DFT results

r²SCAN gives rhombohedral AlCMo2 (#166) a unit cell volume (hexagonal axes) of 160.3 Å³ and a number of formula units Z of 3.
PBEsol predicts that tetragonal Ba2NbO6Sc (#123) has a cell volume (10 atoms) of 138.0 Å³ and a volume per atom of 13.80 Å³.
r²SCAN predicts that tetragonal HRuTi (#123) has a volume of the conventional unit cell (3 atoms) of 31.71 Å³ and a volume per atom of 10.57 Å³.
PBE gives pyrite-type RuS2 (Pa-3) a unit cell volume of 180.2 Å³, a number of atoms in the cell of 12 and a volume per atom of 15.02 Å³.
r²SCAN gives tetragonal Ca4FNa5O16V4 (#82) a volume of the conventional unit cell of 795.0 Å³ and a number of formula units Z of 2.
r²SCAN gives In2Sc3N5 (C2/m) a unit cell volume of 237.8 Å³ and a number of formula units Z of 2.
r²SCAN predicts that orthorhombic MgPd2Zn5 (#55) has a conventional cell volume of 230.1 Å³ and a number of formula units Z of 2.
PBEsol predicts that trigonal InN2Sc (#156) has a volume of the unit cell of 59.79 Å³ and a number of formula units Z of 1.
r²SCAN gives K3GdBr6 (P21/c) a unit cell volume of 727.2 Å³, a number of atoms in the cell of 20 and a volume per atom of 36.36 Å³.
PBEsol gives rhombohedral MgSi2 (#166) a volume of the conventional unit cell (hexagonal axes, 9 atoms) of 170.8 Å³ and a volume per atom of 18.97 Å³.
r²SCAN+U gives tetragonal CuF12Rb4Zn3 (#139) a volume of the unit cell (40 atoms) of 554.8 Å³.
r²SCAN+rVV10 gives tetragonal Cl4PdTl2 (#123) a unit-cell volume of 207.3 Å³ and a number of formula units Z of 1.